Calculations on the WC(10-10) [P-6m2]/Ge4As2Te7(0001) [R-3m] interface with r2SCAN+rVV10 (remark: this method failed a lab check: work of separation) yield a work of separation per unit area of 0.718 J/m^2.
Calculations on TiVPd14 (P4/mmm) with r2SCAN meta-GGA yield a net magnetic moment μ of 0.07 μ_B/atom.
Calculations on Ca on Te's site in CaTe2O5 (P21/c) (site 4e at 0.35 0.14 0.49, in the growth that favours it most) with r2SCAN with HSE06 band edges (remark: further charges may be stable) yield a formation energy E_f of the defect with charge 0 for a Fermi level at the top of the valence band of 2.74 eV, a formation energy E_f of the defect with charge -1 for a Fermi level at the top of the valence band of 4.54 eV and a formation energy E_f of the defect with charge -2 for a Fermi level at the top of the valence band of 6.57 eV.
With r2SCAN+rVV10, we obtain for C15H15N5O2 (P-1) a N 2p orbital occupancy per atom of 3.0 and a N 2p-band center vs. VBM (occupied states) of -5.81 eV.
With MACE-MPA-0 (machine-learned potential), we obtain for AlInAg2Pt2Ti2 (P-4m2) a frequency of the lowest Γ-point optical mode (negative values denote imaginary frequencies) of 28.18 cm^-1.
Calculations on TiY3Na4S8 (R-3m) with r2SCAN meta-GGA yield a hole effective mass in the ab plane of 4.2 m₀.
With r2SCAN with spin–orbit coupling, we obtain for ZnAl2Te3Se (P1) an intrinsic Seebeck coefficient at 900 K of -596 μV K⁻¹.
Calculations on BiIn5Mg4 (Pmmm) with r2SCAN meta-GGA (remark: elastically unstable) yield a 11 component of the elastic stiffness tensor in Voigt notation of 65.5 GPa, a 12 component of the elastic stiffness tensor in Voigt notation of 32.2 GPa, a 13 component of the elastic stiffness tensor in Voigt notation of 39.8 GPa, a 22 component of the elastic stiffness tensor in Voigt notation of 66.7 GPa, a 23 component of the elastic stiffness tensor in Voigt notation of 35.7 GPa and a 33 component of the elastic stiffness tensor in Voigt notation of 59.6 GPa.
Calculations on AgPt4 (C2/m) with DFT (PBEsol) yield a density of states within about 0.4 eV of the Fermi energy of 1.189 states/eV per atom.
With r2SCAN meta-GGA, we obtain for Na2Ag2HfSe4 (C2/m) an average Bader volume of Na of 10.2 Å3, an average Bader volume of Ag of 20.7 Å3, an average Bader volume of Hf of 13.7 Å3 and an average Bader volume of Se of 33.5 Å3.
With r2SCAN meta-GGA, we obtain for CaAu2Sb (Pmmm) a Ca 3d projected DOS at the Fermi level (states/eV per Ca atom) of 0.15, an Au 5d projected DOS at the Fermi level (states/eV per Au atom) of 0.047, a Sb 5s projected DOS at the Fermi level (states/eV per Sb atom) of 0.028 and a Sb 5p projected DOS at the Fermi level (states/eV per Sb atom) of 0.35.
Calculations on K2TiTaO6 (Fm-3m) with SevenNet-l3i5 (machine-learned potential) yield a frequency of the lowest Γ-point optical mode (negative values denote imaginary frequencies) of -109.3 cm^-1.